First-principles data

C7H6P2 [P21]
functional: PET-OMAD-S+D3(BJ) (machine-learned potential)
volume of the conventional unit cell (30 atoms): 325.2 Å³
volume per atom: 10.84 Å³

BaPbMgTe₃ [P2₁/m, #11]
functional: r2SCAN+rVV10
volume of the conventional unit cell: 447.4 Å³
number of formula units Z: 2

Ti2TaRu3 [Cmmm]
functional: DFT-PBEsol
volume of the conventional unit cell: 350.5 Å³
number of formula units Z: 4

Ca₇F₁₂ [P-1, #2]
functional: r2SCAN+rVV10
volume of the conventional unit cell: 281.6 Å³
number of atoms in the cell: 19

LaMoO4 [P21/c]
functional: DFT-r2SCAN
volume of the conventional unit cell (24 atoms): 432.5 Å³

Nb₄AuC₂As [P-6m2, #187]
functional: DFT-r2SCAN
volume of the conventional unit cell (8 atoms): 117.7 Å³
volume per atom: 14.71 Å³

AlBNP [P3m1]
functional: DFT-PBEsol
volume of the conventional unit cell: 45.73 Å³
number of formula units Z: 1

LiBiS [P21/m]
functional: DFT (LDA)
volume of the conventional unit cell: 138.7 Å³
number of formula units Z: 2

CaAlSiH [P3m1, #156]
functional: r2SCAN+rVV10
volume of the conventional unit cell: 68.84 Å³
number of formula units Z: 1

ordered GaSb₀.₅P₀.₅ [P-4m2, #115]
functional: PET-MAD-S 1.6 (machine-learned potential)
volume of the conventional unit cell (4 atoms): 97.32 Å³

YMo₂Fe₅Co₅ [P-1, #2]
functional: DFT-r2SCAN
volume of the conventional unit cell (Z = 1): 172.5 Å³

AgAu₂Sn [Cmc2₁, #36]
functional: DFT-HSE06
volume of the conventional unit cell (16 atoms): 316.5 Å³

SrCaCu₂ [Fm-3m, #225]
functional: optPBE-vdW
volume of the conventional unit cell: 399.3 Å³
number of formula units Z: 4

GaTaO₂ [Cmcm, #63]
functional: DFT-r2SCAN
volume of the conventional unit cell: 268.5 Å³
number of formula units Z: 4
volume per atom: 16.78 Å³

ordered Zn₀.₅Cd₀.₅S [Pmc2₁, #26]
functional: Stillinger-Weber (force field)
volume of the conventional unit cell: 177.4 Å³
number of atoms in the cell: 8

CaPbF₄ [P4/mmm, #123]
functional: DFT-PBE
volume of the conventional unit cell: 95.65 Å³
number of formula units Z: 1